First-principles data

When Cu_i in quartz (SiO2) (#154) is calculated with r²SCAN, against HSE06's band edges, the donor ionization energy is 1.72 eV, the defect acceptor level above the valence band edge is 6.06 eV and the deepest defect level measured from the nearest band edge is 1.72 eV.

We ran r²SCAN, against HSE06's band edges on Vac_Zn in ZnGeP2 (#112) and found that its donor ionization energy is 0.50 eV, its defect acceptor level above the valence band edge is 0.47 eV and its deepest defect level measured from the nearest band edge is 0.47 eV.

When P on S's site in Cu2CdHfS4 (I-4) is calculated with r²SCAN, against HSE06's band edges, the donor ionization energy is 2.35 eV, the dopant acceptor ionization energy EA − EV is 1.10 eV and the deepest defect level measured from the nearest band edge is 1.10 eV.

When Si_P in Na2YSn(PO4)3 (#9) is calculated with r²SCAN, against HSE06's band edges, the donor ionization energy is 4.45 eV.

When Co_Al in Ga7AlP8 (#216) is calculated with r²SCAN, against HSE06's band edges, the donor ionization energy is 1.88 eV, the defect acceptor level above the valence band edge is 0.39 eV and the deepest defect level measured from the nearest band edge is 0.39 eV.

When F_i in AlTiAsO6 (#150) is calculated with r²SCAN, against HSE06's band edges, the donor ionization energy is 1.43 eV, the defect acceptor level above the valence band edge is 2.54 eV and the deepest defect level measured from the nearest band edge is 1.43 eV.

We ran r²SCAN, against HSE06's band edges on H_i in BeSiAs2 (#29) and found that its donor ionization energy is 1.02 eV, its deepest defect level measured from the nearest band edge is 0.66 eV, its defect acceptor level above the valence band edge is 0.66 eV and its formation energy of interstitial H⁺ with the Fermi level at the valence band maximum is 1.42 eV.

When Na_i in wolframite InTaO4 is calculated with r²SCAN, against HSE06's band edges, the donor ionization energy is 0.59 eV and the deepest defect level measured from the nearest band edge is 0.59 eV.

When Bi on Te's site in Mg3HgTe4 (P-43m) is calculated with r²SCAN+rVV10, against HSE06's band edges, the donor ionization energy is 1.48 eV, the defect acceptor level above the valence band edge is 0.94 eV, the deepest defect level measured from the nearest band edge is 0.94 eV, the peak emission energy Eem of the defect is 0.70 eV and the defect capture barrier Eb (classical) is 0.36 eV.

We ran a hydrogen-like model (on r²SCAN's band mass) on F_i in PdSe2 (#15) (remark: a hydrogen-like estimate) and found that its donor ionization energy is 0.01 eV and its deepest defect level measured from the nearest band edge is 0.01 eV.

We ran r²SCAN, against HSE06's band edges on Cl_i in FeGeSi30 (#1) and found that its donor ionization energy is 0.76 eV and its deepest defect level measured from the nearest band edge is 0.47 eV.

We ran r²SCAN, against HSE06's band edges on Ni_Cu in Ag2CuPO4 (#1) and found that its donor ionization energy is 0.30 eV, its deepest defect level measured from the nearest band edge is 0.30 eV, its defect capture barrier Eb (classical) is 0.21 eV and its E_peak of the acceptor emission is 0.71 eV.

When H_i in NiB32As32 (#215) is calculated with r²SCAN, against HSE06's band edges, the donor ionization energy is 1.28 eV, the defect acceptor level above the valence band edge is 1.24 eV, the deepest defect level measured from the nearest band edge is 0.49 eV and the formation energy of interstitial H⁺ with the Fermi level at the valence band maximum is 1.68 eV.

We ran a hydrogen-like model (on r²SCAN's band mass) on In_Cd in Cd3BeO4 (#31) (remark: a hydrogen-like estimate) and found that its donor ionization energy is 0.03 eV and its deepest defect level measured from the nearest band edge is 0.03 eV.

When interstitial Ag in Ca6Sn2O (Fm-3m) is calculated with a hydrogen-like model (on r²SCAN's band mass) (remark: a hydrogen-like estimate), the donor ionization energy is 0.00 eV and the deepest defect level measured from the nearest band edge is 0.00 eV.

When As_i in orthorhombic CaTiO3 is calculated with r²SCAN, against HSE06's band edges, the donor ionization energy is 0.15 eV, the defect acceptor level above the valence band edge is 3.78 eV and the deepest defect level measured from the nearest band edge is 1.80 eV.